[r2SCAN+rVV10] monoclinic CeTl3Sb2Te6 [C2/m]: average atomic basin volume of thallium from Bader analysis = 32.0 Å^3, average atomic basin volume of cerium from Bader analysis = 23.2 Å^3, average atomic basin volume of antimony from Bader analysis = 25.7 Å^3, average atomic basin volume of tellurium from Bader analysis = 40.8 Å^3
[r²SCAN] cubic GaV6Sb [Pm-3]: average atomic basin volume of vanadium from Bader analysis = 12.3 Å^3, average atomic basin volume of gallium from Bader analysis = 17.3 Å^3, average atomic basin volume of antimony from Bader analysis = 22.4 Å^3
[r²SCAN] orthorhombic AlScSr2S5 [Cmc21]: average atomic basin volume of strontium from Bader analysis = 18.5 Å^3, average atomic basin volume of scandium from Bader analysis = 10.3 Å^3, average atomic basin volume of aluminum from Bader analysis = 5.2 Å^3, average atomic basin volume of sulfur from Bader analysis = 30.7 Å^3
[r²SCAN] trigonal VPaAlO6 [P312]: average atomic basin volume of aluminum from Bader analysis = 3.1 Å^3, average atomic basin volume of protactinium from Bader analysis = 15.6 Å^3, average atomic basin volume of vanadium from Bader analysis = 6.7 Å^3, average atomic basin volume of oxygen from Bader analysis = 12.5 Å^3
[r²SCAN] rhombohedral Zn6CuPt [R-3m]: average atomic basin volume of platinum from Bader analysis = 20.4 Å^3, average atomic basin volume of copper from Bader analysis = 13.7 Å^3, average atomic basin volume of zinc from Bader analysis = 12.5 Å^3
[r²SCAN] HoCo4B [P6/mmm]: average atomic basin volume of holmium from Bader analysis = 14.6 Å^3, average atomic basin volume of cobalt from Bader analysis = 12.5 Å^3, average atomic basin volume of boron from Bader analysis = 8.2 Å^3
[r²SCAN] MnCo6As4 [P-6m2]: average atomic basin volume of manganese from Bader analysis = 11.7 Å^3, average atomic basin volume of cobalt from Bader analysis = 10.9 Å^3, average atomic basin volume of arsenic from Bader analysis = 15.5 Å^3
[r²SCAN] orthorhombic FeHf3B7 [Cmcm]: average atomic basin volume of hafnium from Bader analysis = 11.9 Å^3, average atomic basin volume of iron from Bader analysis = 9.1 Å^3, average atomic basin volume of boron from Bader analysis = 8.8 Å^3
[r²SCAN] rhombohedral CuSr2O2Br [R-3m]: average atomic basin volume of strontium from Bader analysis = 18.8 Å^3, average atomic basin volume of copper from Bader analysis = 23.9 Å^3, average atomic basin volume of oxygen from Bader analysis = 17.6 Å^3, average atomic basin volume of bromine from Bader analysis = 37.0 Å^3
[r²SCAN] trigonal Rh2RuNi2 [P-3m1]: average atomic basin volume of nickel from Bader analysis = 11.4 Å^3, average atomic basin volume of ruthenium from Bader analysis = 13.0 Å^3, average atomic basin volume of rhodium from Bader analysis = 13.7 Å^3
[r²SCAN] monoclinic GaAg2LiF6 [P21/c]: average atomic basin volume of lithium from Bader analysis = 2.9 Å^3, average atomic basin volume of silver from Bader analysis = 17.5 Å^3, average atomic basin volume of gallium from Bader analysis = 6.3 Å^3, average atomic basin volume of fluorine from Bader analysis = 12.0 Å^3
[r²SCAN] cubic SnAgLi2 [F-43m]: average atomic basin volume of lithium from Bader analysis = 3.8 Å^3, average atomic basin volume of silver from Bader analysis = 27.9 Å^3, average atomic basin volume of tin from Bader analysis = 34.5 Å^3
[r2SCAN+rVV10] rhombohedral CeTlTeS [R3m]: average atomic basin volume of thallium from Bader analysis = 32.3 Å^3, average atomic basin volume of cerium from Bader analysis = 21.9 Å^3, average atomic basin volume of tellurium from Bader analysis = 42.2 Å^3, average atomic basin volume of sulfur from Bader analysis = 32.3 Å^3
[r²SCAN] monoclinic Y5Se [Cm]: average atomic basin volume of yttrium from Bader analysis = 30.1 Å^3, average atomic basin volume of selenium from Bader analysis = 30.9 Å^3
[r²SCAN] cubic Pd3LaSe4 [Pm-3n]: average atomic basin volume of lanthanum from Bader analysis = 20.5 Å^3, average atomic basin volume of palladium from Bader analysis = 20.6 Å^3, average atomic basin volume of selenium from Bader analysis = 23.7 Å^3
[r2SCAN+U+rVV10] monoclinic V3BrCl7 [Cm]: average atomic basin volume of vanadium from Bader analysis = 10.0 Å^3, average atomic basin volume of bromine from Bader analysis = 30.1 Å^3, average atomic basin volume of chlorine from Bader analysis = 28.1 Å^3